[PBEsol] monoclinic Hf2NbMo2C4 (C2/m, no. 12): unit cell volume (18 atoms) = 219.8 Å³